First-principles data

[r2SCAN with HSE06 band edges] α-Ga₂O₃(0001) contacted by YB₂ (remark: this method failed its lab check): n-type SBH = -0.39 eV, p-type SBH = 5.01 eV
[r2SCAN] zircon-type YVO₄, neutral vanadium vacancy: total magnetic moment change ΔM upon vacancy formation = 1 μB
[r2SCAN] NaAmNb₄O₁₂ (I4/mmm, tetragonal): Nv at 300 K = 4e+20 cm^-3, splitting between the top valence band and the next same-spin band = 0.00 eV, depth of the opposite-spin valence-band top below the VBM = 1.11 eV
[r2SCAN+rVV10] Ta₄NbMo₂C₇ (Cm, monoclinic), chromium incorporated on the molybdenum sublattice (site 1 of 2), 1/6 substitution: density of electronic states g(E) within roughly 0.4 eV on either side of the Fermi level = 0.358 states/eV per atom, spin polarization near the Fermi level = 3.05 %, net spin magnetic moment per cell = 2.516 μB, max. atomic spin moment ms = 2.352 μB
[r2SCAN+rVV10] rock-salt SnSe (Fm-3m): 450 nm reflectance = 68 %, 550 nm reflectance = 64 %, 633 nm reflectance = 61 %, 650 nm reflectance = 61 %
[WC] Ca₃Zn₂Ga (P4/mmm, tetragonal): density of electronic states g(E) within roughly 0.2 eV on either side of the Fermi level = 0.509 states/eV per atom, G_Hill = 27.60 GPa, Young's modulus (Voigt–Reuss–Hill average) = 67.67 GPa, elastic constant C11 = 56.87 GPa, elastic constant C12 = 34.07 GPa, elastic constant C13 = 30.38 GPa
[r2SCAN] D022 NbAl₃, (112) facet: WF = 4.30 eV
[r2SCAN] TiW (Cmmm, orthorhombic): ρ = 11.9 g cm⁻³
[r2SCAN + SOC] Ca₂HfZrN₄ (P2/m, monoclinic), n-type carriers (remark: The undoped crystal's own electrons and holes change the coefficient by 10 μV/K or more up to 10¹⁸ per cm³ at 900 K, and the second set's often at heavier doping and lower temperature too. Those values hang on the gap, and on giving electrons and holes the same relaxation time. r2SCAN usually makes a gap too narrow. HSE06 gives these bands a gap of 1.37 eV): peak relaxation-time-normalized power factor at 300 K = 10 ×10¹⁰ W/(m K² s), peak relaxation-time-normalized power factor at 600 K = 28 ×10¹⁰ W/(m K² s), peak relaxation-time-normalized power factor at 900 K = 50 ×10¹⁰ W/(m K² s)
[r2SCAN] YSc₃O₆ (P2₁/m, monoclinic): compression modulus = 182 GPa
[r2SCAN] skutterudite PrOs₄As₁₂: Pr 5d electron count per atom (filled states) = 2.1, Os 5d electron count per atom (filled states) = 7.1, occupied Os 5d band center relative to the Fermi level = -2.14 eV, As 4s electron count per atom (filled states) = 1.6, occupied As 4s band center relative to the Fermi level = -10.76 eV, As 4p electron count per atom (filled states) = 3.3
[r2SCAN] Co₇Pd (Fm3̄m, cubic): 450 nm reflectance = 63 %, 550 nm reflectance = 59 %, 633 nm reflectance = 62 %, 650 nm reflectance = 63 %